| formula | symmetry | case | functional | remark | result |
|---|---|---|---|---|---|
| PtCuO2 | P2/m | - | r²SCANh | - | computed Eg (direct) 1.106 eV |
| InTiSn2Cl8 | P-1 | - | r²SCAN+U+rVV10 shifted to the HSE06 gap | - | static index of refraction (electronic only) 2.06; clamped-ion dielectric permittivity ε(∞) 4.23; RI at 589 nm 2.16; optical birefringence (λ → ∞) 0.125; birefringence (λ = 589 nm) 0.173; E_onset (direct absorption, α = 1/μm) 2.80 eV |
| MgTiN2 | R-3m | (10-110) slab, terminated by N over MgTi, from the bulk band edges | hybrid DFT (HSE06) | - | surface ionization potential (IP) 4.7 eV |
| KTlBr4 | Pnna | (0 1 0) slab, terminated by half a layer of K over Br, from the bulk band edges | hybrid DFT (HSE06) | - | surface electron affinity χ 4.0 eV |
| LiGaGe2Si5As2 | P21/m | - | r²SCAN+rVV10 | - | computed Eg 0.4 eV |
| Li2MgHfO4 | I-4m2 | - | DFT (r2SCAN) | - | formation energy from the elements -3.0 eV atom⁻¹ |
| La3ZnGaSe7 | P63 | Ni on Zn's site | r²SCAN+rVV10 with HSE06 band edges | - | charge-state transition level (0/-1) referenced to the VBM 0.58 eV; charge-state transition level (0/-1) under the CBM 1.88 eV; charge-state transition level (-1/-2) referenced to the VBM 1.48 eV; charge-state transition level (-1/-2) under the CBM 0.97 eV |
| Y3WN5 | P63mc | no spin | DFT (r2SCAN) | - | V/N 15 A^3/atom |
| HfFe4Al8 | I4/mmm | double counting: fixed, bands: r2scan, kelvin: 600 | r²SCAN+DMFT at 600 K with a fixed double counting, paramagnetic | - | DMFT gap in the paramagnetic phase 0.0 eV; largest long-time local moment (z component, paramagnetic DMFT) 0.84 μ_B; largest DMFT instantaneous on-site magnetic moment (z component) 1.82 μ_B |
| Sc2CrRu5B2 | P4/mbm | - | DFT (r2SCAN) | - | V/N 13 A^3/atom |
| ReTiB2 | Amm2 | - | PET-OMat-S (machine-learned potential) | without LO-TO splitting | maximum zone-center phonon frequency (no LO-TO splitting) 684 cm⁻¹ |
| Al2O3(0001) [R-3c]/Ta(111) [Im-3m] interface | - | - | r²SCAN+rVV10 | an idealized interface; this method failed its lab check | inverse interfacial capacitance density in the static limit 0.3 m²/F; relaxed-ion EOT penalty 0.1 Å |